crystal	symmetry	method	permittivity at 633 nm (ε1)	permittivity at 633 nm (ε2)
ScTiZn6	No. 187	r²SCAN	-1.2	17